Simulation summary

Calculations on n-type conduction in Nd1 O6 Sr2 Ta1 (P2₁/c) with r2SCAN with spin–orbit coupling yield a largest ratio of power factor to scattering time at room temperature of 17 ×10¹⁰ W/(m K² s), a largest ratio of power factor to scattering time at 600 K of 41 ×10¹⁰ W/(m K² s) and a largest ratio of power factor to scattering time at 900 K of 62 ×10¹⁰ W/(m K² s).
Calculations on Cu3 Mg1 P2 (C2/m) with r2SCAN yield a maximum ρλ over the transport axes of 30.5 ×10⁻¹⁶ Ω m².